W3Ni3BP2 [P-62m, #189] by r2SCAN => magnetic moment per atom 0.00 μB/atom
Ir2CoPt [P4mm, #99], 90° magnetic spiral by PBEsol => magnetic moment per atom 0.00 μB/atom
SrCaMnTiO6 [P2_1, #4] by r2SCAN+U => magnetic moment per atom 0.00 μB/atom
C2H8N2O7V2Zn2 [P21] by r2SCAN+U+rVV10 => magnetic moment per atom 0.00 μB/atom
Ba3SrTa2O9 [P6_3/mmc, #194] by HSE06 => magnetic moment per atom 0.00 μB/atom
AgTiO2 [C2/m, #12] by r2SCAN+U => magnetic moment per atom 0.00 μB/atom
Li6FeO4 [P4_2/nmc, #137] by r2SCAN+U => magnetic moment per atom 0.36 μB/atom
LaNi2Au3Sb4 [Pc] by r2SCAN+rVV10 => magnetic moment per atom 0.00 μB/atom
RhTaMoO7 [C2] by r2SCAN+rVV10 => magnetic moment per atom 0.00 μB/atom
HoCsSe2 [R-3m, #166] by PBEsol+SOC => magnetic moment per atom 0.96 μB/atom
henmilite Ca2Cu[B(OH)4]2(OH)4 [P-1, #2] by r2SCAN => magnetic moment per atom 0.03 μB/atom
CsTlVS3 [P-1, #2] by r2SCAN+rVV10 => magnetic moment per atom 0.00 μB/atom
V3S2 [I4/mmm, #139] by r2SCAN+rVV10 => magnetic moment per atom 0.00 μB/atom
V2SSe2Te [P3m1, #156] by rVV10 => magnetic moment per atom 0.33 μB/atom
Hf2TaInC2 [P6_3/mmc, #194] by r2SCAN => magnetic moment per atom 0.00 μB/atom
RbLuCuS3 [Cmcm, #63] by r2SCAN => magnetic moment per atom 0.00 μB/atom